Computed values

cubic TiCo4Pt [F-43m, cubic]
functional: rev-vdW-DF2
atomic volume: 12.1 Å3/atom